Calculated properties

compound & symmetry & functional & result \\
\hline
nickel manganese oxide (NiMnO2) & R-3m & r2SCAN+U & unit cell volume (hexagonal axes) 119.6 Å³; number of atoms in the cell 12 \\
gallium aluminum arsenide (Ga2AlAs3) & P3m1 & RPBE & conventional cell volume 148.4 Å³; number of atoms in the cell 6; volume per atom 24.73 Å³ \\
In5P4Sb & I-4 & DFT (PBEsol) & unit cell volume 539.6 Å³; number of atoms in the cell 20 \\
CuGeSbTe & R3m & r2SCAN+D3(BJ)-ATM & volume of the conventional unit cell (hexagonal axes) 321.7 Å³; number of formula units Z 3 \\
magnesium mercury zinc selenide (Mg3HgZn4Se8) & P3m1 & r2SCAN meta-GGA & cell volume V 398.2 Å³; number of formula units Z 1 \\
calcium zirconium ruthenium oxide (Ca2ZrRuO6) & P4/mmm & r2SCAN meta-GGA & unit-cell volume 128.9 Å³; number of formula units Z 1 \\
EuF2 & Fm-3m & r2SCAN, at 300 K with vibrations & volume of the conventional unit cell 199.4 Å³; number of atoms in the cell 12 \\
strontium zinc arsenide (SrZn2As2) & P63/mmc & r2SCAN meta-GGA & unit cell volume 263.3 Å³; number of atoms in the cell 10; volume per atom 26.33 Å³ \\
cadmium manganese chloride (CdMn2Cl6) & P-31m & r2SCAN+rVV10 & unit cell volume 209.3 Å³; number of formula units Z 1; volume per atom 23.26 Å³ \\
MgSO4 & Cmcm & DFT (PBEsol) & conventional cell volume 267.5 Å³; number of atoms in the cell 24 \\
cesium lithium yttrium oxide (CsLiY2O4) & P63/mmc & r2SCAN meta-GGA & unit cell volume 244.0 Å³; number of formula units Z 2 \\
InAuO2 & P63/mmc & rev-vdW-DF2 & unit cell volume 119.9 Å³; number of atoms in the cell 8 \\
potassium strontium tin telluride (K2SrSnTe4) & I-42m & PET-MAD-S 1.6 (machine-learned potential) & unit cell volume 589.7 Å³; number of atoms in the cell 16; volume per atom 36.85 Å³ \\
lithium titanium cobalt germanide (LiTiCoGe) & F-43m & r2SCAN meta-GGA & cell volume 193.6 Å³; number of formula units Z 4; volume per atom 12.10 Å³ \\
zinc-blende ZnO & - & r2SCAN+rVV10 & cell volume 93.92 Å³; number of formula units Z 4; volume per atom 11.74 Å³ \\
zinc scandium sulfide (ZnSc2S4) & Fd-3m & r2SCAN+D3 & cell volume 1137 Å³; number of formula units Z 8; volume per atom 20.31 Å³ \\